Crystal	Symmetry	Case	Theory	Remark	Result
GeSbTe$_{3}$	R3m	-	r²SCAN+rVV10	metallic, and in good metals electrons carry most of the heat	electronic thermal conductivity by Wiedemann Franz at 300 K (r2SCAN) 14 W/(m K); bulk over shear modulus 3.06; longitudinal sound speed 2.73 km/s; transverse sound speed 1.30 km/s; mean sound speed 1.46 km/s; Debye temperature 140 K; minimum lattice thermal conductivity 0.31 W/(m K)
Sr4Au6AlGa	Fmm2	-	HSE06 hybrid DFT	-	theoretical band gap 0.00 eV
C6H6BBrO2	P-1	-	r²SCAN+rVV10	-	electrons per atom (filled shells, C 2p) 2.9; band centre from the valence band top (filled shells, C 2p) -4.24 eV; electrons per atom (filled shells, H 1s) 0.6; band centre from the valence band top (filled shells, H 1s) -5.93 eV; electrons per atom (filled shells, B 2p) 1.3; band centre from the valence band top (filled shells, B 2p) -5.32 eV
Br$_{6}$GaU	C2/m	-	r²SCAN+rVV10	-	mean Bader basin volume (Ga) 21.4 Å³; mean Bader basin volume (U) 18.8 Å³; mean Bader basin volume (Br) 38.3 Å³
InMg$_{3}$Ni	C2/m	-	r2SCAN meta-GGA	-	volume 21.1 Å³/atom
GaGd$_{3}$N	Pm-3m	155Gd Mössbauer spectrum	r2SCAN meta-GGA	-	isomer shift against a source in SmPd3 (Gd) 0.37 mm/s; quadrupole coupling (Gd) -15.06 mm/s; field gradient Vzz (Gd) -34.2 ×10²¹ V/m²; field gradient's asymmetry (Gd) 0.00
Ba$_{3}$Se$_{7}$Th	Imm2	-	HSE06 with spin–orbit coupling	-	undoped Seebeck coefficient with scattering by density of states (900 K) -996 μV/K
CaPtAgAl5	Imm2	-	r2SCAN meta-GGA	-	colour CIELAB (L*) 81; colour CIELAB (a*) -3; colour CIELAB (b*) -3; colour CIELAB (C*) 4